Calculated properties

At the r2SCAN level, orthorhombic GdPdIn2 intermetallic (space group #63) shows a magnitude of the Pd quadrupole coupling constant of 63.2 MHz, a max. NQR freq. (Pd) of 18.9 MHz, an electric field gradient V_zz at In of 7.67 ×10²¹ V/m², a η of the EFG at In of 0.11, a magnitude of the In quadrupole coupling constant of 143 MHz and a max. NQR freq. (In) of 23.8 MHz.
According to r2SCAN, hexagonal Na3Pd3Cd2 intermetallic (space group #189) has a magnitude of the Pd quadrupole coupling constant of 119 MHz, a max. NQR freq. (Pd) of 34.1 MHz, an electric field gradient V_zz at Cd of 1.43 ×10²¹ V/m² and a η of the EFG at Cd of 0.00.
According to r2SCAN, hexagonal strontium platinum copper phosphide Sr2PtCuP2 (space group #187) has a magnitude of the Cu quadrupole coupling constant of 55.0 MHz and a max. NQR freq. (Cu) of 27.5 MHz.
According to r2SCAN, orthorhombic NbCoPd intermetallic (space group #63) has a magnitude of the Co quadrupole coupling constant of 30.2 MHz, a max. NQR freq. (Co) of 6.23 MHz, an electric field gradient V_zz at Pd of 5.40 ×10²¹ V/m², a η of the EFG at Pd of 0.70, a magnitude of the Pd quadrupole coupling constant of 86.1 MHz and a max. NQR freq. (Pd) of 24.0 MHz.
According to r2SCAN, MgCuGa (space group Pnma) has a magnitude of the Cu quadrupole coupling constant of 15.8 MHz, a max. NQR freq. (Cu) of 8.28 MHz, an electric field gradient V_zz at Ga of -4.15 ×10²¹ V/m², a η of the EFG at Ga of 0.25, a magnitude of the Ga quadrupole coupling constant of 17.2 MHz and a max. NQR freq. (Ga) of 8.67 MHz.